PET-MAD-S 1.6 (machine-learned potential) run on cubic HgCd3O4 [Pm-3m] finished: lowest optical-branch frequency at the BZ center (negative for an imaginary mode) = 80.05 cm⁻¹
r2SCAN meta-GGA run on orthorhombic Al3Pt4Sr2 [Cmce] finished: hyperbolic bandwidth = 0.00 eV, ⟨ε2^inter⟩ (800–2500 nm) = 44